Calculated properties

Compound  Method  Remark  Inverse interfacial capacitance density at fixed ionic positions [m²/F]  Clamped-ion EOT penalty [Å]
Pnma LaLuO3(001) on Fm-3m Ni(110)  r²SCAN+rVV10  an idealized interface; this method failed its lab check  -0.9  -0.3